According to r2SCAN, Ti3Ir4Zn (Pmma) has a L* (CIELAB colour) of 78, a redness (a*) of 0.00, a yellowness (b*) of -1 and a chroma (C*_ab) of 1.
According to r2SCAN, cubic lanthanum ruthenium phosphide LaRu4P12 (#204) has a L* (CIELAB colour) of 73, a redness (a*) of -1, a yellowness (b*) of -1 and a chroma (C*_ab) of 1.
At the r2SCAN+rVV10 level, monoclinic InHF (#12) shows a L* (CIELAB colour) of 65, a redness (a*) of 2, a yellowness (b*) of -5 and a chroma (C*_ab) of 6.
According to r2SCAN, monoclinic Nb6P2N (#12) has a L* (CIELAB colour) of 79, a redness (a*) of 1, a yellowness (b*) of 1 and a chroma (C*_ab) of 2.
At the r2SCAN level, hexagonal La3CuAu2In3 intermetallic (#189) shows a L* (CIELAB colour) of 81, a redness (a*) of -3, a yellowness (b*) of 10 and a chroma (C*_ab) of 10.
According to r2SCAN+rVV10, tetragonal Ba2Au4InBi3 intermetallic (#115) has a L* (CIELAB colour) of 78, a redness (a*) of -3, a yellowness (b*) of 5 and a chroma (C*_ab) of 6.
According to r2SCAN, hexagonal Co5Ni intermetallic (#189) has a L* (CIELAB colour) of 87, a redness (a*) of -2, a yellowness (b*) of 0.00 and a chroma (C*_ab) of 2.
At the r2SCAN level, NiAs-type IrSb shows a L* (CIELAB colour) of 76, a redness (a*) of 1, a yellowness (b*) of 6 and a chroma (C*_ab) of 6.
According to r2SCAN+U, orthorhombic manganese rhodium oxide MnRhO4 (#65) has a L* (CIELAB colour) of 65, a redness (a*) of 2, a yellowness (b*) of 0.00 and a chroma (C*_ab) of 2.
According to r2SCAN, monoclinic cobalt palladium antimonide Co3PdSb8 (#10) has a L* (CIELAB colour) of 78, a redness (a*) of -1, a yellowness (b*) of -2 and a chroma (C*_ab) of 2.
According to r2SCAN, hexagonal zirconium oxide Zr3O (#182) has a L* (CIELAB colour) of 78, a redness (a*) of -3, a yellowness (b*) of 0.00 and a chroma (C*_ab) of 3.
According to r2SCAN, hexagonal Ag3Zn3Al intermetallic (#176) has a L* (CIELAB colour) of 81, a redness (a*) of -2, a yellowness (b*) of -6 and a chroma (C*_ab) of 7.
According to r2SCAN, Ba2Au15Sn2 (R-3m) has a L* (CIELAB colour) of 80, a redness (a*) of 6, a yellowness (b*) of 7 and a chroma (C*_ab) of 9.
According to r2SCAN, orthorhombic Hf4ZnIn2 intermetallic (#65) has a L* (CIELAB colour) of 79, a redness (a*) of -1, a yellowness (b*) of -2 and a chroma (C*_ab) of 2.
At the r2SCAN level, ZrAg5 (C2/m) shows a L* (CIELAB colour) of 82, a redness (a*) of 0.00, a yellowness (b*) of 5 and a chroma (C*_ab) of 5.
At the r2SCAN level, tetragonal yttrium ruthenium iridium germanide Y2RuIr3Ge4 (#115) shows a L* (CIELAB colour) of 76, a redness (a*) of 0.00, a yellowness (b*) of 2 and a chroma (C*_ab) of 2.
At the r2SCAN level, orthorhombic lanthanum silver silicide LaAgSi2 (#63) shows a L* (CIELAB colour) of 75, a redness (a*) of 3, a yellowness (b*) of -4 and a chroma (C*_ab) of 4.
At the r2SCAN level, orthorhombic RhPd2Al4 intermetallic (#65) shows a L* (CIELAB colour) of 81, a redness (a*) of -3, a yellowness (b*) of 17 and a chroma (C*_ab) of 18.
According to r2SCAN, tetragonal BaAu2Sn2 intermetallic (#129) has a L* (CIELAB colour) of 77, a redness (a*) of 3, a yellowness (b*) of 2 and a chroma (C*_ab) of 3.
According to r2SCAN, tetragonal Sc4MgPd3 intermetallic (#123) has a L* (CIELAB colour) of 68, a redness (a*) of 4, a yellowness (b*) of 5 and a chroma (C*_ab) of 7.
At the r2SCAN level, tetragonal CoNiPt2 intermetallic (#123) shows a L* (CIELAB colour) of 84, a redness (a*) of -1, a yellowness (b*) of 1 and a chroma (C*_ab) of 1.
According to r2SCAN, orthorhombic YCuGa2 intermetallic (#63) has a L* (CIELAB colour) of 73, a redness (a*) of 0.00, a yellowness (b*) of 2 and a chroma (C*_ab) of 2.
According to r2SCAN, LaY2Ni4Al2 (C2/m) has a L* (CIELAB colour) of 79, a redness (a*) of 1, a yellowness (b*) of 4 and a chroma (C*_ab) of 4.
At the r2SCAN level, trigonal Pd4PtAu7 intermetallic (#164) shows a L* (CIELAB colour) of 83, a redness (a*) of 1, a yellowness (b*) of 4 and a chroma (C*_ab) of 5.
At the r2SCAN+rVV10 level, monoclinic barium palladium antimonide Ba2Pd2Sb (#15) shows a L* (CIELAB colour) of 70, a redness (a*) of 3, a yellowness (b*) of 1 and a chroma (C*_ab) of 3.
At the r2SCAN level, monoclinic La2PtGa2 intermetallic (#12) shows a L* (CIELAB colour) of 75, a redness (a*) of 1, a yellowness (b*) of 7 and a chroma (C*_ab) of 7.
At the r2SCAN+rVV10 level, rhombohedral bismuth indium telluride Bi2InTe4 (#166) shows a L* (CIELAB colour) of 79, a redness (a*) of -1, a yellowness (b*) of -9 and a chroma (C*_ab) of 9.
According to r2SCAN, tetragonal rhodium copper silicide RhCuSi (#129) has a L* (CIELAB colour) of 79, a redness (a*) of 0.00, a yellowness (b*) of -2 and a chroma (C*_ab) of 2.
According to r2SCAN, orthorhombic NbFeCoIr intermetallic (#47) has a L* (CIELAB colour) of 84, a redness (a*) of -1, a yellowness (b*) of 0.00 and a chroma (C*_ab) of 1.
According to r2SCAN+U, tetragonal rubidium chromium oxide RbCr4O8 (#87) has a L* (CIELAB colour) of 39, a redness (a*) of -4, a yellowness (b*) of -9 and a chroma (C*_ab) of 10.
At the r2SCAN level, CaYMg2 (P4/mmm) shows a L* (CIELAB colour) of 76, a redness (a*) of 1, a yellowness (b*) of -2 and a chroma (C*_ab) of 2.
At the r2SCAN level, Ca2Ni3 (Cmce) shows a L* (CIELAB colour) of 79, a redness (a*) of 1, a yellowness (b*) of 1 and a chroma (C*_ab) of 2.